DFT results

When B1 Be3 Co4 in P4/mmm is calculated with r²SCAN, the theoretical density is 6.92 g/cm3, the signed distance to the hull of all other phases (positive above) is 41 meV per atom, the E_coh per atom is 4.76 eV atom⁻¹ and the electronic DOS g(EF) is 0.48 per eV per atom.

We ran r²SCAN+rVV10 on Si–Al–Ge–O glass (17.9 at.% Si, 14.3 at.% Al, 3.6 at.% Ge and 64.3 at.% O) (remark: a learned potential made the glass) and found that its mass per unit volume is 2.74 g/cm3.

We ran r²SCAN on InAlN2 in Pna21 and found that its theoretical density is 5.54 g/cm3, its signed distance to the hull of all other phases (positive above) is 14 meV per atom and its E_coh per atom is 4.74 eV atom⁻¹.

We ran r²SCAN+U+rVV10 on N2 O6 Ti1 in P-31c and found that its theoretical density is 2.84 g/cm3 and its signed distance to the hull of all other phases (positive above) is 298 meV per atom.

When Bi1 Nb1 Ti2 in P4_2/mmc is calculated with GGA-PBEsol, the theoretical density is 9.04 g/cm3, the signed distance to the hull of all other phases (positive above) is 71 meV per atom and the electronic DOS g(EF) is 1.71 per eV per atom.

We ran r²SCAN on As1 B4 P2 Sb1 in P3m1 and found that its theoretical density is 4.561 g/cm3, its mean nearest-neighbour distance is 2.025 angstrom, its lattice parameter along the a axis is 3.368 angstrom, its lattice parameter c is 11.19 angstrom and its average distance from the B site to its 4 nearest neighbors is 2.076 angstrom.

We ran r²SCAN on KCoH3 in P63/mmc and found that its theoretical density is 2.72 g/cm3.

When Ge1 Te2 in P2_1/c is calculated with r²SCAN+D3(BJ), the theoretical density is 5.448 g/cm3, the mean nearest-neighbour distance is 2.600 angstrom, the lattice parameter along the a axis is 7.264 angstrom, the cell length b is 8.354 angstrom, the lattice parameter c is 6.962 angstrom and the β angle of the conventional unit cell is 108.9 °.